Simulation summary

With r²SCAN, we obtain for CaLaY2Fe (P4/mmm) a ⟨q_Bader⟩(Ca) of 1.03 e, a ⟨q_Bader⟩(La) of 0.54 e, a ⟨q_Bader⟩(Y) of 0.56 e and a ⟨q_Bader⟩(Fe) of -2.70 e.
Calculations on Hf2Ta5Co6 (R-3m) with r²SCAN yield a ⟨q_Bader⟩(Hf) of 1.16 e, a ⟨q_Bader⟩(Ta) of 0.51 e and a ⟨q_Bader⟩(Co) of -0.82 e.
With r²SCAN, we obtain for Hf2Zr (Cmcm) a ⟨q_Bader⟩(Hf) of -0.18 e and a ⟨q_Bader⟩(Zr) of 0.36 e.
With r2SCAN+rVV10, we obtain for KLiTlI3 (P2_1/m) a ⟨q_Bader⟩(K) of 0.84 e, a ⟨q_Bader⟩(Li) of 0.89 e, a ⟨q_Bader⟩(Tl) of 0.59 e and a ⟨q_Bader⟩(I) of -0.77 e.
Calculations on NiRuSbO6 (P-31c) with r2SCAN+U yield a ⟨q_Bader⟩(Ni) of 1.44 e, a ⟨q_Bader⟩(Ru) of 2.11 e, a ⟨q_Bader⟩(Sb) of 3.03 e and a ⟨q_Bader⟩(O) of -1.10 e.
Calculations on Y3CO2 (Immm) with r²SCAN yield a ⟨q_Bader⟩(Y) of 1.82 e, a ⟨q_Bader⟩(C) of -2.36 e and a ⟨q_Bader⟩(O) of -1.56 e.
Calculations on V3Ga (vanadium-gallium) (P4/mmm) with r²SCAN yield a ⟨q_Bader⟩(V) of 0.35 e and a ⟨q_Bader⟩(Ga) of -1.04 e.
Calculations on Nb12ZnGa3 (Pmmm) with r²SCAN yield a ⟨q_Bader⟩(Nb) of 0.29 e, a ⟨q_Bader⟩(Zn) of -0.75 e and a ⟨q_Bader⟩(Ga) of -0.89 e.
With r²SCAN, we obtain for α-calcium digermanide a ⟨q_Bader⟩(Ca) of 1.38 e and a ⟨q_Bader⟩(Ge) of -0.69 e.
Calculations on LaScZrIr2 (I-4m2) with r²SCAN yield a ⟨q_Bader⟩(La) of 1.50 e, a ⟨q_Bader⟩(Sc) of 1.46 e, a ⟨q_Bader⟩(Zr) of 1.37 e and a ⟨q_Bader⟩(Ir) of -2.17 e.
With r²SCAN, we obtain for Mg12ZnIn3 (P4/mmm) a ⟨q_Bader⟩(Mg) of 1.05 e, a ⟨q_Bader⟩(Zn) of -2.53 e and a ⟨q_Bader⟩(In) of -3.34 e.
With r2SCAN+rVV10, we obtain for Cs2KIrCl6 (Fm-3m) a ⟨q_Bader⟩(Cs) of 0.88 e, a ⟨q_Bader⟩(K) of 0.84 e, a ⟨q_Bader⟩(Ir) of 1.08 e and a ⟨q_Bader⟩(Cl) of -0.61 e.
Calculations on Ba2Sr6Ca (C2/m) with r²SCAN yield a ⟨q_Bader⟩(Ba) of 0.31 e, a ⟨q_Bader⟩(Sr) of 0.14 e and a ⟨q_Bader⟩(Ca) of -1.47 e.
With r2SCAN+rVV10, we obtain for NaAg2I3 (Cc) a ⟨q_Bader⟩(Na) of 0.85 e, a ⟨q_Bader⟩(Ag) of 0.34 e and a ⟨q_Bader⟩(I) of -0.51 e.
With r²SCAN, we obtain for ordered PbZr0.8Ti0.2O3 (P1) a ⟨q_Bader⟩(Pb) of 1.39 e, a ⟨q_Bader⟩(Zr) of 2.65 e, a ⟨q_Bader⟩(Ti) of 2.34 e and a ⟨q_Bader⟩(O) of -1.33 e.
Calculations on Ca6Ga2Bi (Immm) with r²SCAN yield a ⟨q_Bader⟩(Ca) of 1.19 e, a ⟨q_Bader⟩(Ga) of -2.30 e and a ⟨q_Bader⟩(Bi) of -2.17 e.
Calculations on KIrP (P4/nmm) with r2SCAN+rVV10 yield a ⟨q_Bader⟩(K) of 0.61 e, a ⟨q_Bader⟩(Ir) of -0.32 e and a ⟨q_Bader⟩(P) of -0.23 e.
With r²SCAN, we obtain for Nb2Cr4Ge3C3 (C2/c) a ⟨q_Bader⟩(Nb) of 1.49 e, a ⟨q_Bader⟩(Cr) of 1.03 e, a ⟨q_Bader⟩(Ge) of -0.70 e and a ⟨q_Bader⟩(C) of -1.66 e.
With r2SCAN+rVV10, we obtain for Tl2PbHgI6 (P1) a ⟨q_Bader⟩(Tl) of 0.63 e, a ⟨q_Bader⟩(Pb) of 0.98 e, a ⟨q_Bader⟩(Hg) of 0.49 e and a ⟨q_Bader⟩(I) of -0.46 e.
Calculations on Tl2Sn2S5 (C2/c) with r2SCAN+rVV10 yield a ⟨q_Bader⟩(Tl) of 0.64 e, a ⟨q_Bader⟩(Sn) of 1.62 e and a ⟨q_Bader⟩(S) of -0.90 e.
With r2SCAN+rVV10, we obtain for C11H8N2 (P-1) a ⟨q_Bader⟩(C) of 0.18 e, a ⟨q_Bader⟩(H) of 0.07 e and a ⟨q_Bader⟩(N) of -1.27 e.
Calculations on C7H3O2N2Cl (P-1) with r2SCAN+rVV10 yield a ⟨q_Bader⟩(C) of 0.22 e, a ⟨q_Bader⟩(H) of 0.15 e, a ⟨q_Bader⟩(O) of -0.46 e, a ⟨q_Bader⟩(N) of -0.43 e and a ⟨q_Bader⟩(Cl) of -0.16 e.
With r²SCAN, we obtain for TiIrP (Pnma) a ⟨q_Bader⟩(Ti) of 1.49 e, a ⟨q_Bader⟩(Ir) of -0.82 e and a ⟨q_Bader⟩(P) of -0.67 e.
Calculations on Cs2PoS2 (Cmc21) with r2SCAN+rVV10 yield a ⟨q_Bader⟩(Cs) of 0.77 e, a ⟨q_Bader⟩(Po) of 0.49 e and a ⟨q_Bader⟩(S) of -1.02 e.